Computed values

NpBiO4 (P4/mmm); r²SCAN shifted to the HSE06 gap; theoretical energy difference ΔE (absorption onset minus band gap): 0.28 eV; direct optical absorption onset E_onset at 10 μm⁻¹: 1.50 eV; absorption coefficient at 589 nm from direct transitions: 42 per μm; ideal PCE at 0.5 μm absorber thickness (direct transitions only): 22.3 %
Ni3Co4 (017) (Immm), Ni3Co4-terminated, with Ni3Co4 beneath; r²SCAN; atom-projected moment m of the Co atoms closest to the surface: 2.04 Bohr magnetons; atom-projected moment m of the Ni atoms closest to the surface: 0.81 Bohr magnetons